{"compound": "hexagonal LuNiAs", "space_group": "P63/mmc, hexagonal", "method": "vdW-DF-cx", "energy of formation [eV/atom]": -0.97}
{"compound": "cubic LiCaTlSn", "space_group": "F-43m, cubic", "method": "DFT (r2SCAN)", "volume [Å³/atom]": 25.4}